At the r2SCAN level, CaIn2Pd in Cmcm shows a vibrational contribution to the entropy at 50 K of 22.8 J/(mol K), a vibrational contribution to the entropy at 100 K of 66.0 J/(mol K), a vibrational contribution to the entropy at 200 K of 126.4 J/(mol K), a vibrational contribution to the entropy at 298 K of 164.4 J/(mol K), a vibrational contribution to the entropy at 600 K of 233.2 J/(mol K) and a vibrational contribution to the entropy at 1000 K of 284.0 J/(mol K).